Computed values

At the r²SCAN + SOC level, Nb2FeRu5B2 in #127 shows a magnetic anisotropy energy of 0.12 meV per magnetic atom.